First-principles data

Within PBEsol, Ti₂Bi₃ScO₉ in C2/m, no. 12 is found to have an enthalpy of formation of -2.17 eV atom⁻¹.

IrCoLi₄O₆ in C2, no. 5 was studied in r²SCAN+U, where its enthalpy of formation equals -1.70 eV atom⁻¹.

NaLuPd2F8 in I422 was studied in r2SCAN, where its enthalpy of formation equals -2.65 eV atom⁻¹.

LuSeF in P4/nmm, no. 129 was studied in r²SCAN+D3(BJ), where its enthalpy of formation equals -3.09 eV atom⁻¹.

LiAg2VS4 in I-4 was studied in r²SCAN+rVV10, where its enthalpy of formation equals -0.72 eV atom⁻¹.

Within BEEF-vdW, AuCl₃ in P2₁/c, no. 14 is found to have an enthalpy of formation of -0.39 eV atom⁻¹. As measured, it has a formation enthalpy of -118 kJ/mol (298 K).

Ni₂Pb₃Se₅ in Cmmm, no. 65 was studied in rev-vdW-DF2, where its enthalpy of formation equals -0.22 eV atom⁻¹.

Ca3Au4Zn2Sn2 in P-3m1 was studied in r2SCAN, where its enthalpy of formation equals -0.56 eV atom⁻¹.

Within r2SCAN, Th₃P₂N₂ in R3̄m, no. 166 is found to have an enthalpy of formation of -1.85 eV atom⁻¹.

InAgP₂SeS₅ in P1, no. 1 was studied in LDA (remark: doubtful: it includes the strain energy of another functional's geometry), where its enthalpy of formation equals -0.38 eV atom⁻¹.

In₃AuLa in I4mm, no. 107 was studied in vdW-DF3-opt1, where its enthalpy of formation equals -0.50 eV atom⁻¹.

beta-NiAs₂ was studied in r²SCAN+rVV10 (remark: doubtful: it includes the strain energy of another functional's geometry), where its enthalpy of formation equals -0.30 eV atom⁻¹.

perovskite VMnO₃ was studied in r²SCAN+U, where its enthalpy of formation equals -2.29 eV atom⁻¹.

HfCs₂ClBr₅ in I4mm, no. 107 was studied in r2SCAN, where its enthalpy of formation equals -2.10 eV atom⁻¹.

Pt₂U in Cmcm, no. 63 was studied in r2SCAN, where its enthalpy of formation equals -0.92 eV atom⁻¹.

ZnPt₅Ni₂ in Pbam, no. 55 was studied in r2SCAN, where its enthalpy of formation equals -0.23 eV atom⁻¹.